Simulation summary

With DFT (r2SCAN), we obtain for the (100) surface of Ni4N (Pm-3m) a γ_surf of 1.70 J/m2. Calculations on the (101) face of LiCa₂NiN₂ (lithium calcium nickel nitride) (P4₂/mnm) with DFT (r2SCAN) yield a γ_surf of 1.05 J/m2.